DFT results

According to DFT-PBEsol, Au₃Cu (space group Pmm2, no. 25) has an electron-phonon coupling constant λ of 0.245 and an electrons' mean free path at 300 K of 21.91 nm.

According to DFT-PBEsol, Fe2Ni3Ge (space group P-3m1) (at 3 GPa) has a density of states within about 0.4 eV of the Fermi level of 0.852 states/eV per atom, a spin polarisation near the Fermi level of -36.55 % and a largest spin moment on one atom of 2.642 μB.

At the r²SCAN with HSE06 band edges level, a selenium-on-zinc antisite defect in ordered ZnSe₀.₂S₀.₈ (space group I4̄m2, no. 119) (at (0, 0, 0.2) on a 4e lattice site) shows a transition level above valence band (-1/-2) of 2.28 eV and a transition level below conduction band (-1/-2) of 0.77 eV.

At the DFT (r2SCAN) level, yttrium disulfide (YS₂) (space group C2/m, no. 12) shows a bulk modulus of 76 GPa.

At the hybrid DFT (HSE06) level, Ba₂CuFeO₃S (space group P4/nmm, no. 129) ((100) biaxial strain, ε = -1.2%) shows a largest spin moment on one atom of 4.137 μB.

At the DFT (r2SCAN) level, In₂Al₂N₃As (space group Cmm2, no. 35) shows a lattice constant a of 6.836 Å, a lattice constant b of 7.181 Å, a lattice constant c of 5.021 Å, a density of 5.396 g/cm³, a mean distance to the nearest neighbour of 2.057 Å and a shortest distance from N to its first shell of neighbours of 1.916 Å.

At the DFT (r2SCAN) level, NbRuGe (space group Pnma, no. 62) shows a plasma frequency of 3.10 eV, a rms Fermi velocity of 2.76 ×10⁵ m/s, a resistivity times mean free path of 15.7 ×10⁻¹⁶ Ω m², a lowest plasma frequency of 2.61 eV, a highest plasma frequency of 3.73 eV and a resistivity times mean free path along best axis of 12.0 ×10⁻¹⁶ Ω m².

At the DFT (r2SCAN) level, Ca4SiN4 (space group P-1) shows a nearest neighbours (Si–N) of 1.77 Å and a nearest neighbours (Ca–N) of 2.32 Å.

At the r²SCAN+D3(BJ) level, C₆H₂₂Br₄N₂Sn (space group P1̄, no. 2) (external pressure of 3 GPa) shows a longest distance from N to its first shell of neighbours of 1.034 Å and a change in volume of -13.93 %.

According to DFT (r2SCAN), Y3Ni6N (space group Cm) has a formation energy of -0.58 eV per atom.

According to DFT (r2SCAN), Sr₂AgAu₆Ga (space group C2/m, no. 12) has an interband ε2 (0.5 eV) of 75, an interband ε2 (0.75 eV) of 37, an interband ε2 (1 eV) of 26, an interband ε2 (1.25 eV) of 25, an interband ε2 (1.5 eV) of 20 and an interband ε2 (2 eV) of 16.

According to DFT (r2SCAN), Mg₂AgGa₃ (space group Fmmm, no. 69) has an electrons per atom (filled shells, Ag 4d) of 9.8, a band centre from the Fermi level (filled shells, Ag 4d) of -5.73 eV, an electrons per atom (filled shells, Ga 4s) of 1.3, a band centre from the Fermi level (filled shells, Ga 4s) of -6.65 eV, an electrons per atom (filled shells, Ga 4p) of 2.7 and a band centre from the Fermi level (filled shells, Ga 4p) of -3.52 eV.

At the DFT-PBEsol level, MgBe₂P₂ (space group P3̄m1, no. 164) shows a formation energy of -0.49 eV per atom.

At the PBE0 level, Ra₂LuTaO₆ (space group P3̄m1, no. 164) (remark: without LO-TO splitting) shows a highest zone-center phonon of 845 cm⁻¹.

At the DFT (r2SCAN) level, ZrTi₂Ni₂ (space group P4/mbm, no. 127) shows a calculated band gap of 0.00 eV.

According to HSE12s, BaMgRh₂N₂ (space group P4/mmm, no. 123) has a volume of 18.1 Å³ per atom.

At the r²SCAN+rVV10 level, the VRh₃(110)/SrMg₂As₂(0001) interface shows a shortest distance across of 2.46 Å and an interface dipole of 1.06 eV.

According to DFT (r2SCAN), La₂RhIn₃ (space group Pmm2, no. 25) has a unscreened plasma energy of free electrons of 3.35 eV, a least unscreened plasma energy over polarisations of 2.15 eV, a lowest plasmon of 11.92 eV, a sunlight absorbed by an opaque piece of 44 %, a daylight through a 10 nm film of 30 % and a width of hyperbolic range of 0.00 eV.

At the hybrid DFT (HSE06) level, a selenium substitutional on arsenic neighboring a selenium substitutional on arsenic in zinc-blende gallium(III) arsenide shows a binding energy (positive if they attract) (Fermi level at the valence band's top) of -0.28 eV, a binding energy (positive if they attract) (Fermi level at mid-gap) of -0.28 eV, a binding energy (positive if they attract) (Fermi level at the conduction band's bottom) of -0.28 eV and a binding energy (positive if they attract) (between neutral defects) of -0.28 eV.

According to DFT (r2SCAN), Zr₆IrZn₅ (space group Cmmm, no. 65) has an elastic constant (C44) of 56.7 GPa, an elastic constant (C55) of 62.9 GPa and an elastic constant (C66) of 17.9 GPa.

At the DFT (r2SCAN) level, Nb₃GaSi (space group Cmmm, no. 65) shows a formation energy of -0.61 eV per atom.

At the DFT (r2SCAN) level, CaPt₃Ge₂ (space group C2/m, no. 12) shows a mean Bader basin volume (Ca) of 13.0 Å³, a mean Bader basin volume (Pt) of 21.3 Å³ and a mean Bader basin volume (Ge) of 14.9 Å³.

According to r²SCAN+rVV10, KAgPaSe₄ (space group P2₁/m, no. 11) has a band centre from the Fermi level (filled shells, Pa 5f) of -1.88 eV, an electrons per atom (filled shells, Se 4p) of 4.4 and a band centre from the Fermi level (filled shells, Se 4p) of -3.02 eV.

According to DFT (r2SCAN), Mg₂Pt₃Sn₂ (space group R3m, no. 160) has a nearest neighbours (Mg–Pt) of 2.69 Å and a nearest neighbours (Pt–Sn) of 2.70 Å.